[DFT-r2SCAN] Ti₆AlIn₂N₃ (C2/m): mean distance from In to its 12 nearest neighbours = 2.988 Å, mean distance from Al to its 12 nearest neighbours = 2.982 Å